First-principles data

We ran GAM on BaPd2Sn2 (C2/m) and found that its formation energy from the elements is -0.5 eV atom⁻¹.
When CaLaFeTiO6 (Pc) is calculated with r²SCAN+U, the formation energy from the elements is -3.1 eV atom⁻¹.
We ran HSE06 hybrid DFT on wolframite-type MgWO4 (P2/c) and found that its formation energy from the elements is -2.5 eV atom⁻¹. In experiments on it, the formation enthalpy is -1515.9 kJ/mol, or -2.6185 eV/atom (298.15 K, emf).
When covellite copper(II) sulphide (P63/mmc) is calculated with DFT (PBE), the formation energy from the elements is -0.2 eV atom⁻¹. In experiments on CuS (P63/mmc), the formation enthalpy is -53.1 kJ/mol (covellite, 298.15 K).
When a disordered solid solution of Mn0.75Rh0.25Sn2 (I4/mcm) is calculated with r2SCAN meta-GGA, the formation energy from the elements is -0.1 eV atom⁻¹.
We ran r2SCAN meta-GGA on Cs2AgBiI4Br2 (I4/mmm) and found that its formation energy from the elements is -1.2 eV atom⁻¹.
When SnPt2Se6 (P-31m) is calculated with optB88-vdW, the formation energy from the elements is -0.4 eV atom⁻¹.
When LaCuOTe (P4/nmm) is calculated with revPBE+D3, the formation energy from the elements is -1.9 eV atom⁻¹.
When HfNbS2Te2 (P2/m) is calculated with r²SCAN-L (remark: doubtful: it includes the strain energy of another functional's geometry), the formation energy from the elements is -1.1 eV atom⁻¹.
When V4Co2AlB12 (Immm) is calculated with r2SCAN meta-GGA, the formation energy from the elements is -0.6 eV atom⁻¹.
We ran DFT-LDA on Ca2CoNi3 (C2/m) (remark: doubtful: it includes the strain energy of another functional's geometry) and found that its formation energy from the elements is -0.1 eV atom⁻¹.
When MnCo3 (R-3m) is calculated with MACE-MPA-0 (machine-learned potential), the formation energy from the elements is 0.0 eV atom⁻¹.